Computed values

Cr3Te4 [C2/m] was studied in r2SCAN+rVV10, where its density of states at the Fermi energy equals 0.31 per eV per atom.
Within r2SCAN, orthorhombic AcCdSi [Imma] is found to have a number of electrons in occupied 3p states per Si atom of 3.0 and an occupied Si 3p band center relative to the Fermi level of -3.38 eV.